Crystal  Space group  System  Theory  Result
C6Cl2N2S4  P21/c, No. 14  (001) in-plane biaxial strain of +2.4%, no out-of-plane cell relaxation  LDA  hole mass (harmonic mean over directions) 3.709 m_e
FeBeSi  Fdd2, No. 43  -  r²SCAN  volume 9.6 Å³/atom
HfSn2S3Se3  P3m1, No. 156  As substituting for S (site 2 of 3), substitution level 1/12  rev-vdW-DF2  calculated widest gap near the Fermi level 0.432 eV; calculated gap between filled and empty levels 0.000 eV
Ir2Al3  P-4c2, No. 116  -  r²SCAN  volume 15.1 Å³/atom